{"compound": "fluorite-type PtGa2", "space_group": "Fm-3m", "method": "PBE", "DOS near EF (about ±0.2 eV) [states/eV per atom]": 0.412, "average Fermi velocity [10⁵ m/s]": 9.890}
{"compound": "ordered MnNiSe₀.₅S₀.₅Te", "space_group": "P3m1", "system": "1 + 1 superlattice", "method": "HSE03", "remark": "doubtful", "maximum spin magnetic moment on a single atom [μ_B]": 4.313}
{"compound": "NaMgFeF6", "space_group": "R3", "method": "r²SCAN+U", "volumetric mass density [g/cm^3]": 3.20, "formation energy with respect to competing phases [meV per atom]": 23}
{"compound": "CePt5Si", "space_group": "P4/mmm", "method": "r2SCAN", "volumetric mass density [g/cm^3]": 16.11, "cohesion energy [eV/atom]": 6.20, "D(EF) [per eV per atom]": 0.454}
{"compound": "Ni₂Gd₃", "space_group": "Pnma", "method": "PBE", "formation enthalpy [eV/atom]": -0.26}
{"compound": "ordered Na₀.₅Li₀.₅EuF₃", "space_group": "R-3", "method": "r²SCAN+rVV10", "volumetric mass density [g/cm^3]": 5.89, "formation energy with respect to competing phases [meV per atom]": 77, "cohesion energy [eV/atom]": 4.93}
{"compound": "Bi₂LaI₄Br", "space_group": "P2₁/m", "method": "r²SCAN+rVV10", "volumetric mass density [g/cm^3]": 6.05, "cohesion energy [eV/atom]": 3.20}
{"compound": "IrSbS", "space_group": "Pca2₁", "method": "r2SCAN", "formation enthalpy [eV/atom]": -0.58}
{"compound": "Na(HF)₂F·H₂O", "space_group": "C2/m", "method": "r²SCAN+rVV10", "volumetric mass density [g/cm^3]": 1.68, "formation energy with respect to competing phases [meV per atom]": 30, "cohesion energy [eV/atom]": 3.58}
{"compound": "CsInF2", "space_group": "C2/c", "method": "r²SCAN with independent particles and HSE06's gap, at long wavelengths", "long-wavelength birefringence in the independent-particle approximation": 0.134, "zero-frequency IPA refractive index n(0)": 1.85}
{"compound": "Ra2VNF6", "space_group": "Cmmm", "method": "r²SCAN+U", "mean atomic volume [Å^3/atom]": 25.8}
{"compound": "BaTa2O3(AsO4)2", "space_group": "R32", "method": "r2SCAN", "high-frequency relative permittivity": 3.67, "min. optical phonon freq. (Γ point) [1/cm]": 56, "maximum zone-center phonon frequency with LO-TO splitting [1/cm]": 1012, "mean polar phonon frequency [1/cm]": 109}
{"compound": "RuPo₂", "space_group": "C2/m", "method": "r²SCAN+rVV10", "mean atomic volume [Å^3/atom]": 26.3}
{"compound": "ZrNF", "space_group": "Pmmn", "system": "(001) surface", "method": "HSE06, with the vacuum from r²SCAN+rVV10", "HSE06 ionization potential of the most stable surface [eV]": 6.38, "depth of the HSE06 conduction band minimum below the vacuum level [eV]": 3.19}
{"compound": "Cu₂KS₂", "space_group": "P-3m1", "method": "r2SCAN", "lowest plasma frequency ωp along any direction [eV]": 1.07, "max. eigenvalue of the ωp tensor [eV]": 2.97, "r.m.s. velocity on the Fermi surface [10⁵ m/s]": 2.54, "ρλ product [10⁻¹⁶ Ω m²]": 20.8, "best-axis ρλ product [10⁻¹⁶ Ω m²]": 14.9, "resistivity × electron MFP, worst axis [10⁻¹⁶ Ω m²]": 96.9}
{"compound": "B2 strontium monosulfide", "experimental value": "SrS (Fm-3m): cohesive energy 218.4 kcal/mol; SrS (NaCl type, Fm-3m): density 3.7 g/cm³", "method": "r²SCAN+rVV10", "volumetric mass density [g/cm^3]": 4.14, "formation energy with respect to competing phases [meV per atom]": 282, "cohesion energy [eV/atom]": 4.72}
{"compound": "rutile tin(IV) oxide", "system": "-1% biaxial strain in the (001) plane", "experimental value": "unstrained SnO2 (cassiterite, P42/mnm): a = 4.73, c = 3.18 Å, density 6.993 g/cm³", "method": "PBEsol", "lattice constant a [Å]": 4.723, "lattice constant c [Å]": 3.237, "volumetric mass density [g/cm^3]": 6.932, "average distance from each atom to its closest neighbor [Å]": 2.047, "min. Sn–1NN distance [Å]": 2.047, "longest center-to-vertex distance in the Sn coordination polyhedron [Å]": 2.071}
{"compound": "Hf on nitride planes Al·Al·Al·Al·Al·Al·Al·Al·Al·Al·Al·Al on GaN at −1% strain, In in channel plane 2", "method": "LDA", "remark": "planes in order from the GaN", "sheet electron density [10¹²/cm²]": 47.2, "⟨ΦB⟩ [eV]": 1.46, "smallest buckling of any nitride plane [Å]": 0.55, "two-dimensional electron gas (2DEG) depth [Å]": 3.34, "subband splitting ΔE [eV]": 1.01}
{"compound": "LiAsF₆ (lithium hexafluoroarsenate(V))", "space_group": "R-3", "method": "GW (G₀W₀@PBEsol)", "computed smallest valence-to-conduction band gap at the same k-point [eV]": 10.30}
{"compound": "BaNaBr₃", "space_group": "Pnma", "method": "r2SCAN", "mean atomic volume [Å^3/atom]": 30.8}
{"compound": "Mn₂K₂O₃", "space_group": "P2₁/c", "method": "r2SCAN", "mean atomic volume [Å^3/atom]": 15.6}
{"compound": "CoScTe(110) surface", "space_group": "F-43m", "system": "6.3 Å film", "method": "PET-OMat-S (machine-learned potential)", "surface energy [J/m^2]": 1.08}
{"compound": "PI4Br", "space_group": "P-43m", "method": "rev-vdW-DF2", "formation enthalpy [eV/atom]": -0.09}
{"compound": "Co₅O₆", "space_group": "C2/m", "method": "r²SCAN+U+rVV10", "remark": "the magnetic order is undecided", "magnetic moment per atom [Bohr magnetons per atom]": 0.64}
{"compound": "TaTiLaO₆", "space_group": "C2", "method": "r2SCAN", "volumetric mass density [g/cm^3]": 6.49, "formation energy with respect to competing phases [meV per atom]": 16, "cohesion energy [eV/atom]": 7.20}
{"compound": "AgAl₃", "space_group": "P4/mmm", "system": "on the lattice of Ru3Ag", "method": "r2SCAN", "Debye temperature ΘD from the average sound velocity [K]": 482.8}
{"compound": "Cs2O", "space_group": "R-3m", "method": "PBE", "magnetic moment per atom [Bohr magnetons per atom]": 0.00}
{"compound": "AgLiBr₂", "space_group": "P4/mmm", "method": "r²SCAN+rVV10", "formation enthalpy [eV/atom]": -1.06}
{"compound": "Cd₆Hg₄S₉", "space_group": "C2", "method": "r2SCAN", "magnetic moment per atom [Bohr magnetons per atom]": 0.00}
{"compound": "Fe₂CdSe₄", "space_group": "I-4", "method": "r²SCAN+rVV10", "volumetric mass density [g/cm^3]": 5.13, "cohesion energy [eV/atom]": 3.57}
{"compound": "antiperovskite MgCNi₃", "method": "PET-OMAD-S (machine-learned potential)", "mean atomic volume [Å^3/atom]": 10.7}
{"compound": "AgTi₂", "space_group": "I4/mmm", "system": "-1.5% biaxial strain in the (001) plane", "method": "PBE", "mean atomic volume [Å^3/atom]": 17.3}